When BaAg2SiS4 in I222 is calculated with r2SCAN+rVV10, the formation energy from the elements is -1.1 eV/atom.
When the InP(001)–Ni3Ge interface is calculated with r2SCAN with HSE06 band edges (remark: this method failed its lab check), the n-type Schottky barrier height is 0.45 eV and the p-type Schottky barrier height is 0.88 eV.
When PtAsS4 in C2/m (T = 300 K) is calculated with r2SCAN+rVV10, the median speed of heat-carrying phonons along the highest-κ direction is 2.6 km/s and the median relaxation time of heat-carrying phonons along the highest-κ direction is 11 ps.
We ran DFT (r2SCAN) on Ba2Pt3O8 in C2/m and found that its formation energy from the elements is -1.4 eV/atom.
We ran MACE-MPA-0 (machine-learned potential) on Nb3Co2Rh in Cm and found that its formation energy from the elements is -0.2 eV/atom.
We ran r2SCAN+rVV10 with HSE06 band edges on the point defect Sb_i in ordered In0.5Al0.5Sb in R3m (at the chemical potential limit most favorable to the defect) and found that its formation energy in the +1 charge state with the Fermi level at the valence band maximum is 2.50 eV, its formation energy in the 0 charge state with the Fermi level at the valence band maximum is 2.82 eV, its formation energy in the -1 charge state with the Fermi level at the valence band maximum is 3.39 eV and its formation energy in the -2 charge state with the Fermi level at the valence band maximum is 5.24 eV.
We ran MVS on KLiHgSe2 in I-4m2 and found that its reciprocal of the direction-averaged inverse hole effective mass is 0.500 mₑ.
When Ca4HoO(BO3)3 in Cm is calculated with DFT (r2SCAN), the elastic constant C44 is 28.1 GPa, the elastic constant C55 is 47.4 GPa, the elastic constant C66 is 56.5 GPa, the elastic constant C15 is 6.1 GPa, the elastic constant C25 is 1.1 GPa and the elastic constant C35 is 4.4 GPa.
We ran DFT (r2SCAN) on a Pd5S2(110) slab in C2/c (S termination above Pd) and found that its work function φ is 5.1 eV.
We ran DFT (r2SCAN) on the (301) surface of LiAl7Ti8N16 in P-1 and found that its specific surface energy is 1.4 J/m2.
When Cs3Au2I in P4/mmm is calculated with DFT (r2SCAN), the elastic Debye temperature θD is 109.2 K.
We ran DFT (r2SCAN) on HfPtSi2 in Cmcm and found that its abs. cross section per particle volume (small sphere in water, 400–700 nm) is 15 μm²/μm³ and its abs. cross section per particle volume (small sphere in water, 700–1350 nm) is 4.2 μm²/μm³.
We ran PET-OMat-S (machine-learned potential) on OsCuO3 in R-3 (remark: doubtful: it relaxed to a cell whose proportions differ from the given one's by over 8%) and found that its volume is 11 Å³ per atom.
We ran DFT (r2SCAN) on BaSrAm2O6 in P21/m and found that its calculated bandgap energy is 0.7 eV.
We ran HSE06 + SOC on n-type carriers in cristobalite-type boron arsenate and found that its S (900 K, doping 1e+18 cm⁻³) is -579 uV/K, its S (900 K, doping 1e+19 cm⁻³) is -382 uV/K, its S (900 K, doping 1e+20 cm⁻³) is -194 uV/K and its S (900 K, doping 1e+21 cm⁻³) is -61 uV/K.
When zinc antimonate (ZnSb2O6) in C2/m is calculated with DFT (r2SCAN), the me* is 0.25 mₑ.
When Ba2ZnAsN in P21/m is calculated with hybrid DFT (HSE06), the electronic dielectric constant is 7.54, the refractive index n is 2.75, the birefringence magnitude is 0.477, the sub-gap reflectivity R is 0.217 and the αe is 21.0 Å³ per formula unit.
When strontium tellurate (SrTeO4) in I41/a is calculated with DFT (r2SCAN), the average QTAIM atomic volume of Sr is 16.3 Å^3, the average QTAIM atomic volume of Te is 11.0 Å^3 and the average QTAIM atomic volume of O is 15.5 Å^3.
We ran DFT (r2SCAN) on rubidium hexacyanocobaltate(III) (Rb3Co(CN)6) in P21/c and found that its first-order pressure coefficient of the electronic gap is 48.7 meV/GPa, its calculated dE_g/d ln V is -0.88 eV, its calculated derivative of the smallest direct gap with respect to ln V is -0.90 eV and its bulk modulus is 18.0 GPa.
We ran DFT (r2SCAN) on Ba3Y2F12 in P4/mbm and found that its wavenumber of the most intense infrared band is 186 1/cm, its IIR of the strongest band is 839 km/mol, its infrared intensity sum is 4225 km/mol and its wavenumber of the highest-lying longitudinal polar phonon is 470 1/cm.
When BaMg5Sb4 in P-3m1 is calculated with r2SCAN+rVV10, the B0 is 44 GPa.
We ran r2SCAN+U on Nb2MoO6 in C2/m and found that its first-neighbor distance r(Nb–O) is 1.93 Å and its first-neighbor distance r(Mo–O) is 2.10 Å.
We ran G0W0 from r2SCAN on BaMg2S3 in Immm and found that its calculated Eg (G0W0) is 3.75 eV.
When Y2MgNiO6 in R-3 is calculated with r2SCAN+U, the B0 is 164 GPa.